Computed values

compound	symmetry	system	theory	result
bytízite (Cu3SbSe3)	-	hydrogen interstitial defect, at the chemical potential limit most favorable to the defect	r2SCAN with HSE06 band edges	ΔEf(q = +1) with the Fermi energy at the VBM 1.09 eV; ΔEf(q = -1) with the Fermi energy at the VBM 2.20 eV
Rb4Th2(P2Se6)3	P-1	hydrogen interstitial defect, at the chemical potential limit most favorable to the defect	r2SCAN+rVV10 with HSE06 band edges	ΔEf(q = +1) with the Fermi energy at the VBM 0.39 eV; ΔEf(q = -1) with the Fermi energy at the VBM 3.00 eV
HgCd3Te4	I-42m	tellurium antisite on the cadmium site, 2b (0 0 0.5), allowed μi giving the lowest defect E_form	r2SCAN+rVV10 with HSE06 band edges	ΔEf(q = +2) with the Fermi energy at the VBM 0.81 eV; ΔEf(q = +1) with the Fermi energy at the VBM 0.99 eV; ΔEf(q = 0) with the Fermi energy at the VBM 1.40 eV; ΔEf(q = -1) with the Fermi energy at the VBM 2.52 eV; ΔEf(q = -2) with the Fermi energy at the VBM 3.35 eV
BaNiO2	Cmcm	oxygen vacancy, at the chemical potential limit most favorable to the defect	r2SCAN with HSE06 band edges	ΔEf(q = +1) with the Fermi energy at the VBM -0.05 eV; ΔEf(q = 0) with the Fermi energy at the VBM 1.20 eV; ΔEf(q = -1) with the Fermi energy at the VBM 3.12 eV